Crystal, Space group, Case, Functional, Phonon thermal conductivity [W/m-K], Isotopically pure lattice thermal conductivity [W/m-K], Lattice thermal conductivity κL for 100 nm grains [W/m-K], Lattice thermal diffusivity αL [mm²/s], Heat capacity at constant volume (Cv) [MJ/(m³ K)], Cv-weighted anharmonic phonon linewidth as % of frequency
RbCr3S5, C2/m, at a temperature of 600 K, r2SCAN meta-GGA, 2.9, 2.9, 2.4, 1.4, 2.05, 1.9